Computed values

## hexagonal Fe2Pt [P63/mmc, no. 194]
r2SCAN results
reflectivity for light of wavelength 450 nm: 56 %
reflectivity for light of wavelength 550 nm: 56 %
reflectivity for light of wavelength 633 nm: 56 %
reflectivity for light of wavelength 650 nm: 57 %

## tetragonal BaPdPtSn2 [P4/nmm, no. 129]
r2SCAN results
reflectivity for light of wavelength 450 nm: 42 %
reflectivity for light of wavelength 550 nm: 58 %
reflectivity for light of wavelength 633 nm: 67 %
reflectivity for light of wavelength 650 nm: 67 %

## orthorhombic Sc6RhAl5 [Cmmm, no. 65]
r2SCAN results
reflectivity for light of wavelength 450 nm: 51 %
reflectivity for light of wavelength 550 nm: 55 %
reflectivity for light of wavelength 633 nm: 57 %
reflectivity for light of wavelength 650 nm: 57 %

## orthorhombic SrNiSn3 [Cmmm, no. 65]
r2SCAN results
reflectivity for light of wavelength 450 nm: 50 %
reflectivity for light of wavelength 550 nm: 51 %
reflectivity for light of wavelength 633 nm: 50 %
reflectivity for light of wavelength 650 nm: 50 %

## monoclinic Ag2Au3Zn8 [C2/m, no. 12]
r2SCAN results
reflectivity for light of wavelength 450 nm: 70 %
reflectivity for light of wavelength 550 nm: 71 %
reflectivity for light of wavelength 633 nm: 78 %
reflectivity for light of wavelength 650 nm: 79 %

## hexagonal Hf4In3 [P6/mmm, no. 191]
r2SCAN results
reflectivity for light of wavelength 450 nm: 51 %
reflectivity for light of wavelength 550 nm: 55 %
reflectivity for light of wavelength 633 nm: 50 %
reflectivity for light of wavelength 650 nm: 50 %

## cubic TaNb2Ru [F-43m, no. 216]
r2SCAN results
reflectivity for light of wavelength 450 nm: 62 %
reflectivity for light of wavelength 550 nm: 61 %
reflectivity for light of wavelength 633 nm: 65 %
reflectivity for light of wavelength 650 nm: 66 %

## hexagonal TiPtAl [P-62c, no. 190]
r2SCAN results
reflectivity for light of wavelength 450 nm: 58 %
reflectivity for light of wavelength 550 nm: 54 %
reflectivity for light of wavelength 633 nm: 60 %
reflectivity for light of wavelength 650 nm: 60 %